Q: What does DFT-LDA give for orthorhombic SnSc in Cmcm, #63?
A: The cell volume is 177.9 Å³ and the number of formula units Z is 4.

Task: estimate the GGA-PBE result for cubic SrZrO3 in Pm-3m.
Answer: volume of the unit cell 72.63 Å³ and number of formula units Z 1

Task: estimate the GGA-PBEsol result for Y5RuIr4 in P4/mmm.
Answer: unit-cell volume (Z = 1) 192.7 Å³ and volume per atom 19.27 Å³

Q: What does SevenNet-l3i5 (machine-learned potential) give for orthorhombic Hf3ZrSi8 in C222, #21?
A: The volume of the conventional unit cell is 389.3 Å³, the number of atoms in the cell is 24 and the volume per atom is 16.22 Å³.